crystal & symmetry & method & result \\
\hline
AgInSe$_{3}$Zn & Cm, #8 & r2SCAN+rVV10 & cell volume V (Z = 2) 309.1 Å³; volume per atom 25.76 Å³ \\
NbWS4 & P-6m2 & GFN1-xTB (tight binding) & cell volume V (6 atoms) 100.7 Å³ \\
Cu$_{4}$SSn$_{2}$Te$_{5}$ & P1, #1 & DFT-r2SCAN & cell volume V (12 atoms) 325.0 Å³; volume per atom 27.08 Å³ \\
CuGaNbRh & F$\bar{4}$3m, #216 & DFT-r2SCAN & cell volume V (16 atoms) 230.7 Å³; volume per atom 14.42 Å³ \\
Cu3Au13 & Amm2 & DFT-r2SCAN & cell volume V 528.6 Å³; number of formula units Z 2 \\
fluorite-type AuIn$_{2}$ & - & DFT-r2SCAN & cell volume V (Z = 4) 283.9 Å³; volume per atom 23.66 Å³ \\
CaCs$_{2}$HgSb$_{2}$ & Ibam, #72 & r2SCAN+rVV10 & cell volume V 934.8 Å³; number of formula units Z 4 \\
HIn$_{2}$Na$_{4}$ & Cmmm, #65 & r2SCAN+rVV10 & cell volume V (14 atoms) 328.6 Å³ \\